MnHC2O3 [P21/c] by r2SCAN meta-GGA → d(log moment)/d(log volume) 0.05, B 47.3 GPa
Ti3FeCo2 [P-3m1, no. 164] by r2SCAN meta-GGA → d(log moment)/d(log volume) 2.98, B 151 GPa
Fe14ZnSi [P4/mmm, no. 123] by r2SCAN meta-GGA → d(log moment)/d(log volume) 0.73, B 163 GPa
VMo2O6 [P42/mnm, no. 136] by r2SCAN+U → d(log moment)/d(log volume) 0.28, B 246 GPa
Ni2PtIn [P4/mmm, no. 123] by r2SCAN meta-GGA → d(log moment)/d(log volume) 1.67, B 184 GPa
MnAg2Zn4 [Cmmm] by r2SCAN meta-GGA → d(log moment)/d(log volume) 0.75, B 91.8 GPa
Fe6CoPt [P4/mmm, no. 123] by r2SCAN meta-GGA → d(log moment)/d(log volume) 0.41, B 199 GPa
Ni3Zn [I4/mmm, no. 139] by r2SCAN meta-GGA → d(log moment)/d(log volume) 1.09, B 192 GPa
In2CrSe4 [Imma, no. 74] by r2SCAN+rVV10 → d(log moment)/d(log volume) 0.32, B 61.7 GPa
Ti2RhPd [P4/mmm, no. 123] by r2SCAN meta-GGA → d(log moment)/d(log volume) 1.54, B 180 GPa
MnRu6Ga5 [Cmmm, no. 65] by r2SCAN meta-GGA → d(log moment)/d(log volume) 1.77, B 223 GPa
TiNb3 [Fm-3m, no. 225] by r2SCAN meta-GGA → d(log moment)/d(log volume) 4.93
V6Cr5Ir [Immm, no. 71] by r2SCAN meta-GGA → d(log moment)/d(log volume) 4.54
MnGaAl2 [I4/mmm, no. 139] by r2SCAN meta-GGA → d(log moment)/d(log volume) 1.37, B 85.2 GPa
FeCoZn2 [P4mm, no. 99] by r2SCAN meta-GGA → d(log moment)/d(log volume) 0.45, B 132 GPa
La3NiWO6S3 [P63/m, no. 176] by r2SCAN meta-GGA → d(log moment)/d(log volume) 0.47, B 113 GPa
Co25Al4 [I-43m, no. 217] by r2SCAN meta-GGA → d(log moment)/d(log volume) 0.69
FeCu3Al4 [P4/mmm, no. 123] by r2SCAN meta-GGA → d(log moment)/d(log volume) 6.45, B 135 GPa
cubic Sc3In by r2SCAN meta-GGA → d(log moment)/d(log volume) 0.14, B 65.6 GPa
Sc2WFe5B2 [P4/mbm, no. 127] by r2SCAN meta-GGA → d(log moment)/d(log volume) 2.06, B 140 GPa
La2Fe3 [P-3m1] by r2SCAN+rVV10 → d(log moment)/d(log volume) 0.16, B 17.8 GPa
Zn2Ni3SbO8 [R-3m, no. 166] by r2SCAN+U → d(log moment)/d(log volume) 0.20, B 173 GPa
Ca3YCo8P8 [P4/mmm, no. 123] by r2SCAN meta-GGA → d(log moment)/d(log volume) 0.74, B 107 GPa
MnIr2Ga4 [R-3m, no. 166] by r2SCAN meta-GGA → d(log moment)/d(log volume) 0.69, B 164 GPa
Ti6ZnBi2 [P-62m] by r2SCAN meta-GGA → d(log moment)/d(log volume) 11.6, B 102 GPa
Fe5IrSi2 [P-4m2, no. 115] by r2SCAN meta-GGA → d(log moment)/d(log volume) 1.28, B 194 GPa
Mn2Pd4GaSn [R-3m, no. 166] by r2SCAN meta-GGA → d(log moment)/d(log volume) 0.26, B 145 GPa
YSc5Ag4 [P4/mmm, no. 123] by r2SCAN meta-GGA → d(log moment)/d(log volume) -0.60, B 72.5 GPa
CrCoIr2 [Cmcm, no. 63] by r2SCAN meta-GGA → d(log moment)/d(log volume) 1.99, B 231 GPa
VCrRu [Amm2] by r2SCAN meta-GGA → d(log moment)/d(log volume) 3.32, B 188 GPa
Er2MnC4 [P-1, no. 2] by r2SCAN meta-GGA (remark: 4f moments left out) → d(log moment)/d(log volume) 2.01, B 134 GPa
Sc2MnGeSi [C2/m] by r2SCAN meta-GGA → d(log moment)/d(log volume) 1.04, B 97.3 GPa